First-principles data

Compound & Space group & System & Theory & Result \\
\hline
hexagonal Hf6RuSn2 & P-62m & - & r²SCAN & interband imaginary permittivity ε″ at 0.5 eV 45; interband imaginary permittivity ε″ at 0.75 eV 32; interband imaginary permittivity ε″ at 1 eV 28; interband imaginary permittivity ε″ at 1.25 eV 24; interband imaginary permittivity ε″ at 1.5 eV 20; interband imaginary permittivity ε″ at 2 eV 19 \\
monoclinic AgBS2 & C2/c & (001) plane strained biaxially by -3%, remaining dimensions unchanged & rVV10 & total energy per atom referenced to zero strain 14.62 meV/atom; avg. in-plane stress (+ = tension) -4.202 GPa \\
tetragonal Mg2Zn3O5 & I-4m2 & -2% biaxial strain parallel to (001) & PET-OMat-S+D3(BJ) (machine-learned potential) & V/N 11.9 Å³/atom \\
double perovskite Y2NiRuO6(011) slab & - & - & r²SCAN & surface energy per unit area 1.62 J/m^2 \\
BaMo3Se3 & P63/m & - & r²SCAN & CIELAB lightness L* 68; CIE 1976 a* coordinate -2; b* value -2; CIE 1976 a,b chroma 3 \\
FePaMoO6 & P-31c & - & r2SCAN+U shifted to the HSE06 gap & refractive index perpendicular to the c axis at 589 nm 2.51; refractive index at 589 nm for light polarized along c 2.64 \\
LiSeH·H2O & C2/m & - & r2SCAN+rVV10 shifted to the HSE06 gap & zero-frequency electronic refractive index 1.79; ion-clamped dielectric constant 3.22; refractive index n (λ = 589 nm) 1.84; static electronic birefringence 0.111; birefringence at 589 nm 0.125; Abbe no. 26 \\
rhombohedral CaAu4InGa2 & R-3m & - & r²SCAN & first-neighbor distance r(Au–Ga) 2.56 Å; first-neighbor distance r(Au–In) 2.89 Å; first-neighbor distance r(Ca–Au) 3.14 Å \\